Within r²SCAN, La₃Co₇C₂ (#166) is found to have a ΔE_hull of 151 meV/atom, a cohesive energy of 4.98 eV per atom, a DOS at the Fermi level of 0.35 per eV per atom, a bare Sommerfeld coefficient of 9.8 mJ/(mol K²) and a ρ_calc of 8.72 g cm⁻³.

Within r²SCAN, BaSrPdPt (#38) is found to have a ΔE_hull of 23 meV/atom, a cohesive energy of 4.13 eV per atom, a DOS at the Fermi level of 0.09 per eV per atom, a bare Sommerfeld coefficient of 0.88 mJ/(mol K²), a ρ_calc of 7.72 g cm⁻³ and a ΔHf (incl. SOC) of -0.691 eV per atom.

Within r²SCAN, tau7-Fe₂Al₃Si₃ is found to have a ΔE_hull of 15 meV/atom, a cohesive energy of 4.48 eV per atom, a DOS at the Fermi level of 0.24 per eV per atom, a bare Sommerfeld coefficient of 4.48 mJ/(mol K²) and a ρ_calc of 4.43 g cm⁻³.

Within r2SCAN+rVV10, Y₅SbTe₅ (#12) is found to have a ΔE_hull of 0.0 meV/atom, a cohesive energy of 5.00 eV per atom, a DOS at the Fermi level of 0.32 per eV per atom, a bare Sommerfeld coefficient of 8.2 mJ/(mol K²), a ρ_calc of 5.80 g cm⁻³ and a ΔHf (incl. SOC) of -1.622 eV per atom.

Nb₃V₃Sn₂ (#25) was studied in r²SCAN, where its ΔE_hull equals 66 meV/atom, its cohesive energy equals 5.10 eV per atom, its DOS at the Fermi level equals 0.94 per eV per atom, its bare Sommerfeld coefficient equals 17.76 mJ/(mol K²), its ρ_calc equals 8.10 g cm⁻³ and its ΔHf (incl. SOC) equals -0.121 eV per atom.

Within r²SCAN, Cu₆Ge₅ (#15) is found to have a ΔE_hull of 107 meV/atom, a cohesive energy of 3.78 eV per atom, a DOS at the Fermi level of 0.33 per eV per atom, a bare Sommerfeld coefficient of 8.7 mJ/(mol K²) and a ρ_calc of 7.61 g cm⁻³.

Within r²SCAN, SrCrN₃ (#11) is found to have a ΔE_hull of 116 meV/atom, a cohesive energy of 4.65 eV per atom, a DOS at the Fermi level of 0.13 per eV per atom, a bare Sommerfeld coefficient of 1.50 mJ/(mol K²) and a ρ_calc of 4.40 g cm⁻³.

Within r²SCAN, La₂Au₁₇ (#166) is found to have a ΔE_hull of 26 meV/atom, a cohesive energy of 3.81 eV per atom, a DOS at the Fermi level of 0.40 per eV per atom, a bare Sommerfeld coefficient of 17.9 mJ/(mol K²), a ρ_calc of 15.97 g cm⁻³ and a ΔHf (incl. SOC) of -0.335 eV per atom.